With r2SCAN, we obtain for GaVMo3S8 (space group R3m) a total magnetization of 2.00 μB per formula unit.

With r2SCAN+rVV10, we obtain for Tl2TcI4Cl2 (space group C2/m) a total magnetization of 0.00 μB per formula unit.